| Formula | Space group | Functional | Elastic shear modulus [GPa] | Elastic modulus (E) [GPa] | Poisson's ratio | Density [g/cc] | Hydrostatic bulk modulus [GPa] | A_U |
|---|---|---|---|---|---|---|---|---|
| Mg3PdAl3Ge2 | P-62m, #189 | r²SCAN | 46.1 | 117 | 0.27 | 4.27 | 84.1 | 0.01 |